First-principles data

Crystal & Symmetry & System & Theory & Result \\
\hline
manganese(II) bromide & I4̄2d & - & r²SCAN+U+rVV10 & magnetic moment 0.0 μB per atom \\
hexagonal diamond silicon & P6₃/mmc & +1% axial strain in the [112̄0] direction & r2SCAN & energy relative to the unstrained cell 1.127 meV/atom; uniaxial stress, positive in tension 1.796 GPa \\
GaAlN2 & R-3m & - & r2SCAN & volume 9 Å³ per atom \\
HfNbS4 & - & sheet, +1% biaxial strain in its plane & r2SCAN & density of states within about 0.2 eV of the Fermi level 0.398 states/eV per atom \\
L12 Pd₃Ti & Pm3̄m & - & rSCAN & computed band gap 0.0 eV \\
ordered Sc₀.₂₅Ga₀.₂₅Al₀.₅N & Cm & - & PBE & electron effective mass 0.28 electron masses \\
BeHgS2 & P-4m2 & - & PBEsol & elastic constant C13 64.54 GPa; elastic constant C33 118.8 GPa; elastic constant C44 40.86 GPa; Poisson's ratio (Hill average) 0.319; longitudinal speed of sound in a polycrystal 4.454 km/s; transverse speed of sound in a polycrystal 2.295 km/s \\
Sc₂Ni₂GeTe & P4̄m2 & - & PBE & magnetic moment 0.0 μB per atom \\